* RbAg2NbS4 (space group Pma2): r2SCAN+rVV10 density 3.72 g/cm³, energy above competing phases 22 meV/atom, cohesive energy 4.13 eV/atom